DFT results

- La2O11Ti4 (C2/c): DFT-r2SCAN heat of formation -3.5 eV atom⁻¹
- CaNaS4Ta (P21/m): r²SCAN+rVV10 n-type DOS effective mass 1.5 mₑ, Nc at room temperature 4.4e+19 per cm³, energy offset of the second conduction band from the first 0.29 eV, mh* 1.2 mₑ, valence band DOS mass 2.1 mₑ, Nv at room temperature 7.6e+19 per cm³